| Compound | Symmetry | Case | experimental value | Method | Remark | Surface ionisation energy [eV] |
|---|---|---|---|---|---|---|
| MoZrScO6 (110) | P42nm | outermost layer O, subsurface 2 O, from the bulk band edges | - | r2SCAN+U | - | 6.36 |
| Mg3CdTe4 | P-4m2 | (114) surface, ending in Mg3CdTe4 over Mg3CdTe4, from the bulk band edges | - | r2SCAN+rVV10 | - | 5.96 |
| C13H10CdFNO5 (001) | P-1 | outermost layer H, subsurface CHF, 2 C and 2 C, from the bulk band edges | - | HSE06 | - | 6.64 |
| BaSiSe3 (001) | C2/m | 10.7 Å film | - | rev-vdW-DF2 | - | 5.17 |
| potassium difluorophosphate (KPO2F2) | Pnma | (100) face, outermost layer half a layer of F, subsurface K, from the bulk band edges | - | r2SCAN | - | 7.40 |
| lead polonide (PbPo) | Fm-3m | (001) face, 9.9 Å film | - | HSE12s | - | 4.69 |
| W2Cs3Cl9 (0001) | P63/mmc | outermost layer Cs, subsurface 3 Cl, from the bulk band edges | - | HSE06 | - | 5.26 |
| AgB2S4O16 (100) | P-1 | outermost layer O, subsurface SO2, from the bulk band edges | - | HSE06 | - | 9.97 |
| CdZnSe2 | Pmn21 | (100) surface, 8.2 Å film | - | optPBE-vdW | - | 6.04 |
| Ag2BiSbSe4 | Imma | (110) surface, 8.6 Å film | - | HSE06 | - | 4.74 |
| MgAg3F6 (010) | P21/c | outermost layer half a layer of F, subsurface half a layer of F, Ag, F, AgMg, F, Ag, 2 F, 2 F and Ag, from the bulk band edges | - | r2SCAN | - | 7.05 |
| SnSbBS4 (001) | P21 | outermost layer SbS, subsurface BS, from the bulk band edges | - | r2SCAN+rVV10 | - | 5.46 |
| ordered In1.5Ga0.5O3 (120) | Pna21 | - | - | r2SCAN | - | 6.54 |
| trirutile WNbLiO6 (100) | - | 7.0 Å film | - | optPBE-vdW | - | 7.93 |
| TiGeO4 | P21/c | (001) surface, 4.9 Å film | - | HSE06 | - | 8.16 |
| Er2GeI2 | R-3m | (0001) surface | - | r2SCAN+rVV10 | 4f levels left out | 4.67 |
| α-PbO2-type tin dioxide (110) | Pbcn | outermost layer O, subsurface Sn, from the bulk band edges | SnO2 (P42/mnm): surface ionisation energy = 7.9 eV (valence band maximum relative to vacuum) | r2SCAN | - | 7.98 |
| ordered Sn0.8Ge0.2Te (100) | I4 | 14.7 Å film | - | PBEsol | - | 4.32 |
| Sr2CuAgAs2 | P-6m2 | (10-12) surface, ending in CuAs over 2 Sr, from the bulk band edges | - | HSE06 | - | 3.15 |
| Cu5CsSe3 (101) | Pmma | outermost layer Cu, subsurface Se, from the bulk band edges | - | r2SCAN | - | 3.72 |
| cesium dithionate (Cs2S2O6) | P63mc | (11-20) face, outermost layer O, subsurface CsSO, from the bulk band edges | - | r2SCAN | - | 7.04 |
| Bi2Sr2Ba2O (001) | I4/mmm | outermost layer Ba, subsurface Bi, from the bulk band edges | - | r2SCAN+rVV10 | - | 3.19 |
| AlZn2CuS4 (001) | I-42m | outermost layer half a layer of Zn, subsurface 2 S, from the bulk band edges | - | r2SCAN | - | 5.15 |
| K2Nd(NO3)5·2H2O (010) | Fdd2 | outermost layer H (out of KOH), subsurface H, O, KO (out of KOH), N, 2 O, O, O, O, O, N, NdNO, N, O, O, O, O, 2 O, N, KOH, H, O, O, H, KOH and N, from the bulk band edges | - | HSE06 | 4f levels left out | 7.13 |